## tetragonal Ru2HfIn (P4/mmm)
r²SCAN results
Ru 4d PDOS per atom integrated over occupied states: 7.5
EF-referenced center of mass of the occupied Ru 4d partial DOS: -1.82 eV
Hf 5d PDOS per atom integrated over occupied states: 2.8
EF-referenced center of mass of the occupied Hf 5d partial DOS: -2.42 eV
In 5s PDOS per atom integrated over occupied states: 1.0
EF-referenced center of mass of the occupied In 5s partial DOS: -6.28 eV

## triclinic RhTi5S10 (P-1)
r²SCAN results
Rh 4d PDOS per atom integrated over occupied states: 7.9
EF-referenced center of mass of the occupied Rh 4d partial DOS: -3.06 eV
Ti 3d PDOS per atom integrated over occupied states: 2.7
EF-referenced center of mass of the occupied Ti 3d partial DOS: -3.41 eV
S 3p PDOS per atom integrated over occupied states: 4.5
EF-referenced center of mass of the occupied S 3p partial DOS: -3.76 eV

## C18H16ClN2OP (P-1)
r2SCAN+rVV10 results
O 2p PDOS per atom integrated over occupied states: 5.0
centroid of the occupied O 2p PDOS (E_VBM = 0): -3.23 eV
N 2p PDOS per atom integrated over occupied states: 3.7
centroid of the occupied N 2p PDOS (E_VBM = 0): -4.73 eV
Cl 3p PDOS per atom integrated over occupied states: 5.1
centroid of the occupied Cl 3p PDOS (E_VBM = 0): -3.72 eV

## monoclinic Cs2Na3TlI6 (C2/m)
r2SCAN+rVV10 results
Cs 5p PDOS per atom integrated over occupied states: 6.0
centroid of the occupied Cs 5p PDOS (E_VBM = 0): -7.46 eV
Tl 6s PDOS per atom integrated over occupied states: 2.0
centroid of the occupied Tl 6s PDOS (E_VBM = 0): -3.96 eV
Tl 6p PDOS per atom integrated over occupied states: 0.9
I 5p PDOS per atom integrated over occupied states: 5.6

## tetragonal Mn3Rh4Ge (I4/mmm)
r²SCAN results
Ge 4p PDOS per atom integrated over occupied states: 2.9
EF-referenced center of mass of the occupied Ge 4p partial DOS: -4.36 eV

## triclinic C16H28CuN2O10S4 (P-1)
r2SCAN+rVV10 results
C 2p PDOS per atom integrated over occupied states: 2.5
centroid of the occupied C 2p PDOS (E_VBM = 0): -6.57 eV
O 2p PDOS per atom integrated over occupied states: 4.7
centroid of the occupied O 2p PDOS (E_VBM = 0): -5.49 eV
S 3p PDOS per atom integrated over occupied states: 4.3
centroid of the occupied S 3p PDOS (E_VBM = 0): -3.30 eV

## orthorhombic V3Ru4Ga (Pmmm)
r²SCAN results
V 3d PDOS per atom integrated over occupied states: 3.7
EF-referenced center of mass of the occupied V 3d partial DOS: -2.87 eV
Ru 4d PDOS per atom integrated over occupied states: 7.3
EF-referenced center of mass of the occupied Ru 4d partial DOS: -3.41 eV
Ga 4s PDOS per atom integrated over occupied states: 1.0
EF-referenced center of mass of the occupied Ga 4s partial DOS: -8.05 eV

## La4YP5 (I4/m)
r2SCAN+rVV10 results
La 5d PDOS per atom integrated over occupied states: 1.9
La 4f PDOS per atom integrated over occupied states: 0.2
EF-referenced center of mass of the occupied La 4f partial DOS: -1.20 eV
Y 4d PDOS per atom integrated over occupied states: 1.8
P 3p PDOS per atom integrated over occupied states: 4.0
EF-referenced center of mass of the occupied P 3p partial DOS: -1.60 eV

## orthorhombic Cu2ZnGa (Pmmn)
r²SCAN results
Cu 3d PDOS per atom integrated over occupied states: 9.8
EF-referenced center of mass of the occupied Cu 3d partial DOS: -3.58 eV
Zn 3d PDOS per atom integrated over occupied states: 10
EF-referenced center of mass of the occupied Zn 3d partial DOS: -7.97 eV
Ga 4s PDOS per atom integrated over occupied states: 1.4
EF-referenced center of mass of the occupied Ga 4s partial DOS: -7.27 eV

## Cu2AuGaSe4 (I-42m)
r²SCAN results
Cu 3d PDOS per atom integrated over occupied states: 9.6
EF-referenced center of mass of the occupied Cu 3d partial DOS: -2.35 eV
Au 5d PDOS per atom integrated over occupied states: 9.6
EF-referenced center of mass of the occupied Au 5d partial DOS: -3.74 eV
Ga 4s PDOS per atom integrated over occupied states: 1.1
EF-referenced center of mass of the occupied Ga 4s partial DOS: -7.53 eV

## cubic HfFeIrAl (F-43m)
r²SCAN results
Hf 5d PDOS per atom integrated over occupied states: 3.1
centroid of the occupied Hf 5d PDOS (E_VBM = 0): -3.19 eV
Fe 3d PDOS per atom integrated over occupied states: 7.0
centroid of the occupied Fe 3d PDOS (E_VBM = 0): -1.37 eV
Ir 5d PDOS per atom integrated over occupied states: 8.0
centroid of the occupied Ir 5d PDOS (E_VBM = 0): -3.59 eV

## orthorhombic Sc3Cu4Ga4 (Immm)
r²SCAN results
Ga 4p PDOS per atom integrated over occupied states: 2.8
EF-referenced center of mass of the occupied Ga 4p partial DOS: -2.51 eV